Calculated properties

compound, space group, method, result
Mg2H2O, P-3m1, r²SCAN+rVV10, conventional cell volume (Z = 1) 49.60 Å³
Sc10Ge3Sb3, Amm2, r²SCAN+rVV10, cell volume V 681.3 Å³; number of atoms in the cell 32; volume per atom 21.29 Å³